{"compound": "trigonal Lu2InGaC2O2", "space_group": "No. 156", "method": "PBEsol", "unit cell volume [Å³]": 111.0, "number of formula units Z": 1, "volume per atom [Å³]": 13.87}
{"compound": "half-Heusler LiCdAs", "method": "PBEsol", "cell volume V (12 atoms) [Å³]": 243.0}
{"compound": "cubic Sc2Rh6B", "space_group": "No. 225", "method": "PBE", "unit cell volume [Å³]": 515.5, "number of atoms in the cell": 36}
{"compound": "triclinic Pd4Cu5Ge", "space_group": "No. 2", "method": "r2SCAN", "unit cell volume (10 atoms) [Å³]": 131.7, "volume per atom [Å³]": 13.17}
{"compound": "trigonal Ru5Ni2Ge4", "space_group": "No. 156", "method": "r2SCAN", "unit cell volume [Å³]": 152.8, "number of formula units Z": 1}
{"compound": "BaAlH5", "space_group": "Pna21", "method": "r2SCAN", "unit cell volume [Å³]": 328.2, "number of formula units Z": 4}
{"compound": "tetragonal W2Ge3C5", "space_group": "No. 119", "method": "PET-MAD-S 1.6 (machine-learned potential)", "unit cell volume (Z = 2) [Å³]": 246.7, "volume per atom [Å³]": 12.33}
{"compound": "InP", "space_group": "P4/nmm", "method": "r²SCAN+rVV10", "cell volume V (4 atoms) [Å³]": 88.74}
{"compound": "rhombohedral YOI (yttrium oxyiodide)", "space_group": "No. 166", "method": "MACE-MPA-0+D3(BJ) (machine-learned potential)", "volume of the unit cell (hexagonal axes, Z = 6) [Å³]": 426.7}
{"compound": "triclinic LiZnBO3", "space_group": "No. 2", "method": "r2SCAN", "volume of the unit cell [Å³]": 118.5, "number of atoms in the cell": 12, "volume per atom [Å³]": 9.873}
{"compound": "trigonal InScN2", "space_group": "No. 156", "method": "PBEsol", "conventional cell volume [Å³]": 223.0, "number of formula units Z": 4}
{"compound": "BAl7N8", "space_group": "P3m1", "method": "PBE", "unit-cell volume (Z = 1) [Å³]": 161.5}
{"compound": "trigonal InSb4Te7", "space_group": "No. 164", "method": "optPBE-vdW", "volume of the conventional unit cell [Å³]": 406.2, "number of atoms in the cell": 12}
{"compound": "trigonal Si2GeSn", "space_group": "No. 156", "method": "HSE06", "volume of the conventional unit cell [Å³]": 193.3, "number of formula units Z": 2}
{"compound": "MgSiO3", "space_group": "P21/m", "method": "r²SCAN+rVV10", "cell volume V (10 atoms) [Å³]": 109.2}
{"compound": "CrAlB", "space_group": "Cmcm", "method": "r2SCAN", "volume of the unit cell (Z = 4) [Å³]": 121.4}
{"compound": "rhombohedral AgInS2 (silver indium sulfide)", "space_group": "No. 166", "method": "r2SCAN", "unit cell volume (hexagonal axes, Z = 3) [Å³]": 239.3}
{"compound": "monoclinic YScCu2Te4", "space_group": "No. 10", "method": "r²SCAN+D3(BJ)-ATM", "unit cell volume [Å³]": 214.6, "number of formula units Z": 1}
{"compound": "monoclinic Mn4Fe8NiPt", "space_group": "No. 5", "method": "MACE-MPA-0 (machine-learned potential)", "volume of the conventional unit cell [Å³]": 327.5, "number of atoms in the cell": 28}
{"compound": "monoclinic PbCu12Zn6Ge5S24", "space_group": "No. 5", "method": "r²SCANh", "cell volume [Å³]": 1812, "number of formula units Z": 2}
{"compound": "orthorhombic ordered RbI0.25Cl1.75", "space_group": "No. 38", "method": "r²SCAN+rVV10", "unit cell volume [Å³]": 870.8, "number of atoms in the cell": 24, "volume per atom [Å³]": 36.28}
{"compound": "orthorhombic K2ZrO3 (potassium zirconate)", "space_group": "No. 36", "method": "r2SCAN", "unit-cell volume [Å³]": 428.6, "number of formula units Z": 4, "volume per atom [Å³]": 17.86}
{"compound": "NaRuO3", "space_group": "Pnma", "method": "r²SCAN+rVV10", "volume of the conventional unit cell (20 atoms) [Å³]": 210.4}
{"compound": "tetragonal Cu4Ag4Ge", "space_group": "No. 139", "method": "SevenNet-0 (machine-learned potential)", "unit cell volume (18 atoms) [Å³]": 273.5, "volume per atom [Å³]": 15.20}
{"compound": "monoclinic Tl3NdEr2S6", "space_group": "No. 12", "method": "r²SCAN+rVV10", "unit cell volume (Z = 2) [Å³]": 623.5}
{"compound": "orthorhombic CrBr2F2", "space_group": "No. 65", "method": "r²SCAN+U+rVV10", "unit cell volume [Å³]": 195.4, "number of formula units Z": 2, "volume per atom [Å³]": 19.54}
{"compound": "tetragonal MoAlP", "space_group": "No. 107", "method": "r2SCAN", "unit cell volume [Å³]": 83.10, "number of formula units Z": 2}
{"compound": "hexagonal TiO2 (titanium dioxide)", "space_group": "No. 180", "method": "PBEsol", "unit cell volume [Å³]": 177.4, "number of formula units Z": 3}
{"compound": "tetragonal In2AlP3", "space_group": "No. 119", "method": "PBEsol", "unit-cell volume (Z = 2) [Å³]": 287.8}
{"compound": "tetragonal MnCoGe", "space_group": "No. 129", "method": "r2SCAN", "unit cell volume [Å³]": 82.26, "number of atoms in the cell": 6, "volume per atom [Å³]": 13.71}
{"compound": "monoclinic La2IrRu2Ni", "space_group": "No. 12", "method": "N12", "cell volume V [Å³]": 215.3, "number of formula units Z": 2}
{"compound": "rhombohedral MgGeO3 (magnesium metagermanate)", "space_group": "No. 155", "method": "rigid-ion Morse (force field)", "unit-cell volume (hexagonal axes, 30 atoms) [Å³]": 293.8}